First-principles data

(NH4)2S4 (C2) by r²SCAN+rVV10 => volume of the unit cell 363.2 Å³, number of atoms in the cell 28
NbAgCo4 (F-43m, no. 216) by optPBE-vdW => volume of the unit cell 307.2 Å³, number of formula units Z 4, volume per atom 12.80 Å³
Hg2PbGeP4 (I-4, no. 82) by LAK => volume of the unit cell 415.3 Å³, number of atoms in the cell 16
1T-stannic selenide by rVV10 => volume of the unit cell (3 atoms) 81.05 Å³